DFT results

SrAg₂BiF₈(1̄22) in P1̄, #2, terminated by SrAg₂BiF₈ over SrAg₂BiF₈; r²SCAN; outward shift δz of outer Bi atoms with respect to mid-slab -0.06 angstrom; outward shift δz of outer Sr atoms with respect to mid-slab -0.11 angstrom
Ce₂In₃Ge₃ in P1, #1; r²SCAN; D_calc 6.91 g/cm3; energy relative to competing phases 96 meV per atom; E_coh per atom 3.79 eV per atom; DOS(EF) 0.44 per eV per atom
Sc3Rh2Pd in P4/mmm; r²SCAN; CIELAB lightness L* 73; color coordinate a* 4; color parameter b* 21; C* value in CIELAB color space 21
Mg₂Rh in I4/mmm, #139; r²SCAN; Rh-4d N(EF) per eV per Rh atom 0.26
hexagonal TaS₂(0001)/cubic ScAs(100); r2SCAN+rVV10; work of separation W_sep 0.712 J/m2; shortest film–substrate distance 2.75 angstrom; contact potential difference 1.70 eV
NaAlH₂ in Pm, #6; HSE; computed smallest direct band-gap energy Eg,dir 1.85 eV; computed fundamental gap including spin–orbit effects 1.25 eV
TiAl₂Ge in I4/mmm, #139; r²SCAN; wavelength of the dip in R(λ) 560 nm; minimum reflectance of the dip 56 %
Pt5Se4 in P21/c; GGA-PBEsol; median phonon energy weighted by contribution to the resistivity at 77 K 11 meV